Calculated properties

formula  symmetry  method  result
Y2Zr5O12S  P21/m  r2SCAN+rVV10  unit-cell volume 496.4 Å³; number of atoms in the cell 40
SnGa12Y4  Im-3m  r²SCAN  volume of the unit cell 674.9 Å³; number of atoms in the cell 34